Computed values

As measured, CrRb2BrCl3 (phase not stated) has a density of 3.26 g/cm³. According to r2SCAN+U+rVV10, CrRb2BrCl3 (space group No. 41) has a hull distance of 2 meV atom⁻¹ and a mass per unit volume of 3.29 g/cc. According to r2SCAN, BiYSr2O6 (space group No. 148) has a hull distance of 16 meV atom⁻¹, a crystal binding energy relative to isolated atoms of 5.36 eV/atom, a mass per unit volume of 6.32 g/cc and a DFT+SOC formation energy of -2.608 eV/atom. According to r2SCAN+rVV10, YRb2CsBr6 (space group No. 14) has a hull distance of 38 meV atom⁻¹, a crystal binding energy relative to isolated atoms of 3.65 eV/atom and a mass per unit volume of 3.69 g/cc. At the r2SCAN+U level, iron(II) selenate (space group No. 31) shows a hull distance of 116 meV atom⁻¹ and a mass per unit volume of 4.51 g/cc.